Computed values

Na2BaCaTa4O12 [Immm, No. 71] by phonons alone in r2SCAN, at 300 K => r2SCAN electron mean free path at 300 K 11.9 nm